Crystal, Symmetry, System, Method, Remark, Result, lab value
Ba5Zn3, P4/mmm, -, r2SCAN+rVV10, "metallic, and in good metals electrons carry most of the heat", Pugh's ratio B/G 1.55; compressional wave velocity 2.57 km/s; vt 1.51 km/s; average acoustic velocity 1.68 km/s; θD 146 K; minimum lattice thermal conductivity 0.27 W/(m·K), -
Tl2UPuO6, No. 225, -, r2SCAN shifted to the HSE06 gap, -, optical absorption edge at 10 μm⁻¹ (direct transitions only) 3.65 eV; direct absorption coefficient at 589 nm 0.00 per μm; ideal solar cell efficiency for a 0.5 μm thick absorber with direct absorption only 5.7 %, -
Li2InBr3, No. 115, -, r2SCAN+rVV10 shifted to the HSE06 gap, -, n∞ 2.00; high-frequency dielectric constant ε∞ 3.98; RI at 589 nm 2.08; optical birefringence (λ → ∞) 0.026; Δn(589 nm) 0.036; Vd 16, -
K2AuP, No. 63, "C_P, in the growth environment that most promotes this defect", r2SCAN+rVV10 with HSE06 band edges, -, "formation energy (charge -1, Fermi level at VBM) 4.12 eV", -
SrNi4Sn2, No. 140, -, r2SCAN, -, formation energy from the elements -0.28 eV atom⁻¹, -
MgIn2Se4 (magnesium indium selenide), No. 166, 600 K, r2SCAN+rVV10, -, lattice thermal conductivity along the a axis 3.9 W/(m·K); lattice thermal conductivity along [010] 3.9 W/(m·K); c-axis lattice thermal conductivity 0.74 W/(m·K), -
HfO2, P42/nmc, -, G0W0@r2SCAN (with r2SCAN's spin-orbit coupling added), -, "calculated spin-orbit-corrected G0W0 minimum direct gap 6.86 eV; calculated Eg,dir − Eg (G0W0+SOC) 0.08 eV", -
Zr6PdTe2, No. 189, -, PET-MAD-S 1.6 (machine-learned potential), -, elastic constant C44 57.42 GPa; Poisson's ratio νH in the Hill approximation 0.301; longitudinal sound speed in the polycrystalline material 4.979 km/s; shear sound speed (polycrystalline) 2.655 km/s; elastic Debye temperature θD 315.8 K, -
Ag3AuZn3, No. 65, -, r2SCAN, -, Fermi-level density of states 0.26 per eV per atom, -
AuInS, No. 14, -, HSE06 + SOC, -, 900 K thermoelectric power (TEP) without doping -75 μV K⁻¹, -
ZnInF6, R-3, -, LDA, -, DOS near EF (about ±0.2 eV) 0.953 states/eV per atom, -
Ti8Bi2Te, No. 12, -, r2SCAN, -, occupation n_5s per Te atom 1.7; EF-referenced center of mass of the occupied Te 5s partial DOS -13.29 eV; occupation n_5p per Te atom 4.3; EF-referenced center of mass of the occupied Te 5p partial DOS -5.22 eV, -
Zn4InGa, F-43m, -, r2SCAN, -, interband contribution to ε2 at 3 eV 4.3; interband contribution to ε2 at 5 eV 0.97, -
Ba3In2As4, No. 12, 300 K, r2SCAN+rVV10, -, median group velocity vg of the heat carriers in the most thermally resistive direction 0.98 km/s; κ-weighted median phonon lifetime for transport along the least conductive direction 12 ps, -
PuF3 (plutonium(III) fluoride), No. 176, -, r2SCAN, doubtful: it includes the strain energy of another functional's geometry, formation energy from the elements -4.12 eV atom⁻¹, PuF3 (P-3c1): formation enthalpy = -374.6 kcal/mol (298 K)
ordered Si0.5Ge8.5C, No. 6, distant dopant pair, BEEF-vdW, -, DOS near EF (about ±0.4 eV) 0.081 states/eV per atom, -
Rb4AuI2Cl, No. 2, -, r2SCAN, doubtful, directional harmonic mean hole mass ⟨1/mh*⟩⁻¹ 3.516 m₀, -
Fd-3m C(111) grown on P63/mmc MoSe2(0001), -, -, r2SCAN+rVV10, -, minimum atom–atom distance between film and substrate 2.21 Å, -
alpha-quartz GeO2, P3121, Al on Ge's site next to a vacancy of O, HSE06, a lower state of Al_Ge–v_O(+2) may be missing, association energy (positive means attraction) for Fermi level at the host's own trapped hole's level 0.17 eV, -
Cs2Ga3(As3O10)(AsO4)2, No. 15, -, r2SCAN, -, "c-axis hole mass mh,c 7.5 m₀; mh* (∥ b) 19 m₀", -
Ba2Ag3AlSn4, No. 115, -, r2SCAN, -, absolute value of the nuclear quadrupole coupling constant of aluminum 4.59 MHz; highest-frequency Al NQR line 1.38 MHz, -
Pt3Al, No. 187, -, HSE06, -, calculated band-gap energy 0.00 eV, -
Ra2MgPaO6, No. 225, -, r2SCAN, -, magnetic moment at the Pa site 0.04 μB; magnetic moment at the O site 0.16 μB, -
olivine-type lithium tetraiodozincate, -, -, r2SCAN+rVV10, -, energy above the hull (EAH) 0.0 meV/atom; crystal binding energy relative to isolated atoms 2.60 eV atom⁻¹; density 4.49 g/cm3; formation energy per atom including spin-orbit coupling -1.053 eV atom⁻¹, -
KIO3, R3, -, r2SCAN, -, calculated direct band gap 3.37 eV; calculated band gap with SOC 3.15 eV, "KIO3 (P1): optical gap = 4.02 eV (single crystal, 298 K, optical absorption edge)"
Sr3Rh7Sn2, No. 166, -, r2SCAN, -, Fermi-level density of states 0.82 per eV per atom, -
Tl2SiS3, P-1, -, r2SCAN+rVV10, -, zz component of the Si electric-field-gradient tensor in its principal axis system -2.71 ×10²¹ V/m²; EFG asymmetry parameter η at the Si site 0.88, -
La2IrAgZn, No. 11, "(100) surface, Zn-terminated, with Ag beneath", r2SCAN, -, Δz of surface Zn (positive away from the slab center) -0.22 Å, -
Y2CoPt3Si4, No. 115, -, r2SCAN, -, distance between the nearest cobalt and silicon atoms 2.40 Å; distance between the nearest platinum and silicon atoms 2.40 Å; distance between the nearest yttrium and silicon atoms 3.13 Å, -
YAlIn2F8, No. 2, -, LDA, -, mean atomic volume 14.4 Å³/atom, -
Na2CeScSe4, P2/m, -, r2SCAN+rVV10, -, mean Bader effective charge QB of Na 0.86 e; mean Bader effective charge QB of Ce 1.78 e; mean Bader effective charge QB of Sc 1.83 e; mean Bader effective charge QB of Se -1.33 e, -
Tb(HCO2)3, R3m, -, r2SCAN, -, 1D u_rms(Tb) at 298 K 0.072 Å; 1D u_rms(H) at 298 K 0.197 Å; 1D u_rms(C) at 298 K 0.101 Å; 1D u_rms(O) at 298 K 0.107 Å, -